With LMBJ, we obtain for SnCeO₄ (space group P4/mmm, #123) (under biaxial strain of -1.5% in the (001) plane) a theoretical direct gap Eg,dir of 2.115 eV.
With r²SCAN+rVV10, we obtain for ScSe5 (space group Cmcm) an electric field gradient (EFG) Vzz at scandium nuclei of 0.65 ×10²¹ V/m², a (Vxx − Vyy)/Vzz at the Sc site of 0.28, an abs(CQ) for Sc of 3.44 MHz and a highest nuclear quadrupole resonance frequency of scandium of 0.730 MHz.
Calculations on CuNi₆Ti (space group P4/mmm, #123) with r²SCAN yield a reflectance (λ = 450 nm) of 65 %, a reflectance (λ = 550 nm) of 67 %, a reflectance (λ = 633 nm) of 68 % and a reflectance (λ = 650 nm) of 68 %.
Calculations on Ni₂P₂Se₃S₃ (space group P1, #1) with r²SCAN+rVV10 yield a Se rms displacement from equilibrium along a, ⟨u_a²⟩^(1/2), at 298 K of 0.091 Å, a square root of the b-axis mean-square displacement of Se at 298 K of 0.088 Å, a Se c-axis RMS displacement at 298 K of 0.110 Å, a S rms displacement from equilibrium along a, ⟨u_a²⟩^(1/2), at 298 K of 0.085 Å, a square root of the b-axis mean-square displacement of S at 298 K of 0.088 Å and a S c-axis RMS displacement at 298 K of 0.109 Å.
With r²SCAN, we obtain for a neutral In vacancy in D023 InPd₃ (In-rich limit) an energy of formation with atoms fixed at their unrelaxed positions of 3.71 eV.
With r²SCAN, we obtain for MoKBr₆ (space group C2/c, #15) a magnetic ordering (Curie) temperature of 23 K, a mean-field ordering temperature of 33 K, a θCW of 33 K and a total magnon bandwidth W_mag of 31 meV.
Calculations on Ca₃Ge₅ (space group Cmcm, #63) with r²SCAN yield an average atomic basin volume of calcium from Bader analysis of 14.4 Å^3 and an average atomic basin volume of germanium from Bader analysis of 27.4 Å^3.
Calculations on CoLa₂N₂ (space group I4/mmm, #139) with r²SCAN yield a highest spin moment in any atom-centred sphere of 1.50 μ_B.
Calculations on Co₅V₄As₅ (space group I4̄, #82) with r²SCAN yield an n-type DOS effective mass of 2.0 m_e, a 300 K effective density of conduction-band states NC of 7.3e+19 cm^-3, a spacing of the two lowest CBs of 0.22 eV, a mh* of 4.6 m_e, a hole DOS mass mdh of 9.2 m_e and a valence band effective density of states Nv at 300 K of 7e+20 cm^-3.
Calculations on Y₃La (space group P6₃/mmc, #194) with r²SCAN (remark: metallic, and in good metals electrons carry most of the heat) yield a K/G of 1.53, a compressional wave velocity of 3.75 km/s, a S-wave velocity VS of 2.21 km/s, a mean sound velocity vm of 2.45 km/s, a TD of 222 K and a glass limit of κ_lat of 0.42 W m-1 K-1.
Calculations on electron carriers in HfBa₂Se₂S₂ (space group I4/mmm, #139) with r²SCAN with spin–orbit coupling (remark: The undoped crystal's own electrons and holes change the coefficient by 10 μV/K or more up to 10¹⁸ per cm³ at 900 K, and the second set's often at heavier doping and lower temperature too. Those values hang on the gap, and on giving electrons and holes the same relaxation time. r2SCAN usually makes a gap too narrow. HSE06 gives these bands a gap of 1.27 eV) yield a Seebeck coefficient S at T = 300 K and doping concentration 1e+18 cm⁻³ of -447 μV K⁻¹, a Seebeck coefficient S at T = 300 K and doping concentration 1e+19 cm⁻³ of -249 μV K⁻¹ and a Seebeck coefficient S at T = 300 K and doping concentration 1e+20 cm⁻³ of -68 μV K⁻¹.
With CHGNet 0.3.0 (machine-learned potential), we obtain for CuSnF6 (space group P-1) (-1.5% uniaxial strain along [010]) a lowest q = 0 optical phonon frequency ν_opt (minus sign if imaginary) of 83.75 1/cm.